First-principles data

crystal	space group	system	theory	effective mass of electrons [m_e]
Sb3AsN4O4	P1	-	HSE06	0.48
RbNdP4O12	C2/c	-	r2SCAN	0.53
rhombohedral Ba₃Ca₃BiSb₂H₃	R32, #155	-	r2SCAN	0.31
monoclinic CaHfSiO₅	C2/c, #15	-	MS2	0.56
monoclinic RbAg₂PSeS₃	Cm, #8	-	r2SCAN	0.25
trigonal BiPoCl	P3m1, #156	-	r2SCAN+rVV10	0.14
triclinic C₁₄H₁₄N₂	P1̄, #2	-	r2SCAN+rVV10	3.70
C17H22B10	P-1	at 2 GPa	r2SCAN+D3(BJ)-ATM	3.53